DFT results

Crystal	Symmetry	Theory	Crystal density [g/cm^3]	Crystal binding energy relative to isolated atoms [eV atom⁻¹]	DOS at the Fermi level [per eV per atom]
orthorhombic LiN₄Nb₂Ta	Pnnm	r²SCAN	8.79	6.57	0.037